AM05 run on cubic scandium(III) chloride (Pm-3m) (remark: doubtful) finished: directional harmonic mean hole mass ⟨1/mh*⟩⁻¹ = 1.633 mₑ